Calculations on Sr2HfVO6 in C2/m with r²SCAN+U yield a hole effective mass along b of 4.9 m₀ and a m_h* (⊥ ab plane) of 7.1 m₀.
Calculations on the La/BAs(110) contact with r²SCAN yield an energy per unit interface area of -2.73 J/m2.
With GGA-PBEsol, we obtain for the Mn_Pb defect in galena (lead sulphide) (site fraction 1/16) a calculated energy of the lowest unoccupied state relative to the highest occupied state of 0.132 eV.
Calculations on Sr2AgAu4Al3 in P-4m2 with r²SCAN yield a ħω_p (intraband, unscreened) of 5.13 eV, a lowest principal unscreened plasma frequency of 3.97 eV, a position of the lowest plasmon resonance of 8.29 eV, a plasmonic quality factor −ε_1/ε_2 at 633 nm of 1.3, a fraction of incident sunlight absorbed by an opaque specimen of 26 % and a visible transmittance T_vis at a film thickness of 10 nm of 34 %.